With MACE-MPA-0 (machine-learned potential), we obtain for Cu2ZnPbS4 in Ama2 a Voigt–Reuss–Hill shear modulus of 17.91 GPa, a Hill-averaged Young's modulus of 48.75 GPa, a Hill-averaged Poisson ratio of 0.361, a polycrystalline longitudinal elastic wave velocity v_l of 3.986 km s⁻¹, a polycrystalline shear wave velocity of 1.861 km s⁻¹ and a θ_D from elastic constants of 225.4 K. Calculations on In2AlBSb4 in P-42m, No. 111 with PET-MAD-S 1.6 (machine-learned potential) yield a Voigt–Reuss–Hill shear modulus of 29.00 GPa, a Hill-averaged Young's modulus of 73.97 GPa, a c11 of 82.08 GPa, a c12 of 41.98 GPa, a c13 of 40.33 GPa and a c33 of 84.50 GPa. With MACE-MPA-0 (machine-learned potential), we obtain for LaSc3As2P2 in Cmm2, No. 35 (periodic 2/2 multilayer) a Voigt–Reuss–Hill shear modulus of 52.40 GPa, a Hill-averaged Young's modulus of 129.8 GPa, a Hill-averaged Poisson ratio of 0.238, a polycrystalline longitudinal elastic wave velocity v_l of 5.754 km s⁻¹, a polycrystalline shear wave velocity of 3.373 km s⁻¹ and a θ_D from elastic constants of 398.0 K. Calculations on NaLuSb2O6 in R3 with DFT (PBEsol) yield a Voigt–Reuss–Hill shear modulus of 39.51 GPa, a c44 of 38.16 GPa, a polycrystalline shear wave velocity of 2.476 km s⁻¹ and a θ_D from elastic constants of 340.5 K. With MACE-MPA-0 (machine-learned potential), we obtain for Co2Pt2Ni3 in R3m, No. 160 a Voigt–Reuss–Hill shear modulus of 91.18 GPa, a Hill-averaged Young's modulus of 238.9 GPa, a c11 of 371.9 GPa, a c12 of 160.8 GPa, a c13 of 122.3 GPa and a c33 of 336.9 GPa. With DFT (PBEsol), we obtain for Zn4Hg2Se2TeS3 in C2, No. 5 a Voigt–Reuss–Hill shear modulus of 23.30 GPa, a Hill-averaged Young's modulus of 62.14 GPa, a Hill-averaged Poisson ratio of 0.334, a polycrystalline longitudinal elastic wave velocity v_l of 3.899 km s⁻¹ and a polycrystalline shear wave velocity of 1.948 km s⁻¹. Calculations on Hf3Zr2SSe9 in P3m1, No. 156 with PET-OMat-S+D3(BJ) (machine-learned potential) yield a Voigt–Reuss–Hill shear modulus of 28.29 GPa, a Hill-averaged Young's modulus of 68.74 GPa, a c11 of 118.6 GPa, a c12 of 26.56 GPa, a c13 of 12.85 GPa and a c33 of 52.14 GPa. Calculations on SnN2 in Pa-3 with DFT (PBEsol) yield a Voigt–Reuss–Hill shear modulus of 144.9 GPa, a Hill-averaged Young's modulus of 348.4 GPa, a c11 of 383.1 GPa, a c12 of 101.2 GPa and a c44 of 147.5 GPa. Calculations on NaMgBi in R-3m with DFT (PBEsol) yield a Voigt–Reuss–Hill shear modulus of 16.92 GPa, a Hill-averaged Young's modulus of 42.10 GPa, a c11 of 53.73 GPa, a c12 of 17.86 GPa and a c13 of 14.28 GPa. Calculations on Au2Ag7 in P-31m, No. 162 with PET-OMat-S (machine-learned potential) yield a Voigt–Reuss–Hill shear modulus of 21.64 GPa, a Hill-averaged Young's modulus of 60.38 GPa, a c11 of 131.8 GPa, a c12 of 81.92 GPa, a c13 of 74.00 GPa and a c33 of 142.5 GPa. With SevenNet-l3i5 (machine-learned potential), we obtain for PbNi2F6 in P-31m, No. 162 a Voigt–Reuss–Hill shear modulus of 25.77 GPa, a Hill-averaged Young's modulus of 69.41 GPa, a c11 of 116.2 GPa, a c12 of 63.83 GPa, a c13 of 58.85 GPa and a c33 of 90.44 GPa. Calculations on Sr2Au3Sn in R-3m, No. 166 with PET-OMat-S (machine-learned potential) yield a Voigt–Reuss–Hill shear modulus of 18.10 GPa, a Hill-averaged Young's modulus of 48.58 GPa, a c11 of 67.20 GPa, a c12 of 31.04 GPa, a c13 of 46.13 GPa and a c33 of 100.2 GPa. With PET-OMAD-S (machine-learned potential), we obtain for Nb3Pd in Pm-3n, No. 223 a Voigt–Reuss–Hill shear modulus of 68.19 GPa, a Hill-averaged Young's modulus of 181.3 GPa, a c11 of 314.1 GPa, a c12 of 108.4 GPa, a c44 of 51.49 GPa and a Hill-averaged Poisson ratio of 0.329. Calculations on Nb15Co in Cmmm, No. 65 with SevenNet-0 (machine-learned potential) yield a Voigt–Reuss–Hill shear modulus of 13.32 GPa, a Hill-averaged Young's modulus of 38.98 GPa, a Hill-averaged Poisson ratio of 0.463, a polycrystalline longitudinal elastic wave velocity v_l of 4.803 km s⁻¹, a polycrystalline shear wave velocity of 1.255 km s⁻¹ and a θ_D from elastic constants of 163.3 K. Calculations on MgTe (magnesium telluride) in R3m, No. 160 with r2SCAN meta-GGA yield a Voigt–Reuss–Hill shear modulus of 13.56 GPa, a Hill-averaged Young's modulus of 36.34 GPa, a c11 of 57.66 GPa, a c12 of 30.60 GPa and a c13 of 25.27 GPa. Calculations on InGa3PBi3 in Pmm2 with PET-MAD-S 1.6 (machine-learned potential) yield a Voigt–Reuss–Hill shear modulus of 23.44 GPa, a Hill-averaged Young's modulus of 59.54 GPa, a Hill-averaged Poisson ratio of 0.270, a polycrystalline longitudinal elastic wave velocity v_l of 3.316 km s⁻¹, a polycrystalline shear wave velocity of 1.861 km s⁻¹ and a θ_D from elastic constants of 198.2 K. With MACE-MPA-0 (machine-learned potential), we obtain for Hf4PdCu in Cmmm, No. 65 a Voigt–Reuss–Hill shear modulus of 57.66 GPa, a Hill-averaged Young's modulus of 150.8 GPa, a Hill-averaged Poisson ratio of 0.308, a polycrystalline longitudinal elastic wave velocity v_l of 4.041 km s⁻¹, a polycrystalline shear wave velocity of 2.128 km s⁻¹ and a θ_D from elastic constants of 264.5 K. Calculations on CdInPTe in R3m, No. 160 with PET-OMAD-S (machine-learned potential) yield a Voigt–Reuss–Hill shear modulus of 21.23 GPa, a Hill-averaged Young's modulus of 55.87 GPa, a c11 of 82.57 GPa, a c12 of 34.92 GPa, a c13 of 30.77 GPa and a c33 of 97.93 GPa. With DFT (PBEsol), we obtain for Ag2MgGeS2Se2 in Fmm2 a Voigt–Reuss–Hill shear modulus of 15.56 GPa, a Hill-averaged Young's modulus of 42.93 GPa, a Hill-averaged Poisson ratio of 0.379, a polycrystalline longitudinal elastic wave velocity v_l of 4.112 km s⁻¹ and a polycrystalline shear wave velocity of 1.814 km s⁻¹. With MACE-MPA-0 (machine-learned potential), we obtain for LuAlSi2O7 in C2, No. 5 a Voigt–Reuss–Hill shear modulus of 74.51 GPa, a Hill-averaged Young's modulus of 193.8 GPa, a maximum zone-centre vibrational frequency of the computational cell of 991.1 cm⁻¹, a ΔE_mix vs. C2/m Lu2Si2O7 and C2/m Al2Si2O7 of 3.195 meV atom⁻¹, a Hill-averaged Poisson ratio of 0.300 and a polycrystalline longitudinal elastic wave velocity v_l of 7.185 km s⁻¹. With PET-OMat-S (machine-learned potential), we obtain for Ti2WAl2Ga in C2/m, No. 12 a Voigt–Reuss–Hill shear modulus of 82.82 GPa, a Hill-averaged Young's modulus of 204.9 GPa, a maximum zone-centre vibrational frequency of the computational cell of 496.9 cm⁻¹, a Hill-averaged Poisson ratio of 0.237, a polycrystalline longitudinal elastic wave velocity v_l of 5.917 km s⁻¹ and a polycrystalline shear wave velocity of 3.474 km s⁻¹. With DFT (PBEsol), we obtain for Na2BaP2 in I4/mmm a Voigt–Reuss–Hill shear modulus of 27.34 GPa, a Hill-averaged Young's modulus of 66.25 GPa, a c11 of 83.44 GPa, a c12 of 20.14 GPa, a c13 of 18.77 GPa and a c33 of 64.77 GPa. Calculations on MgZnAl4Se8 in R3m, No. 160 with MACE-MPA-0 (machine-learned potential) yield a Voigt–Reuss–Hill shear modulus of 22.10 GPa, a Hill-averaged Young's modulus of 59.58 GPa, a c11 of 110.7 GPa, a c12 of 48.42 GPa, a c13 of 39.44 GPa and a c33 of 112.5 GPa. With PET-MAD-S 1.6+D3(BJ) (machine-learned potential), we obtain for Fr2KI3 in P-3m1, No. 164 (P3m1 site ordering, fraction of unlike pairs = 33%) a Voigt–Reuss–Hill shear modulus of 5.54 GPa, a Hill-averaged Young's modulus of 14.06 GPa, a c11 of 14.69 GPa, a c12 of 5.36 GPa, a c13 of 8.51 GPa and a c33 of 20.58 GPa.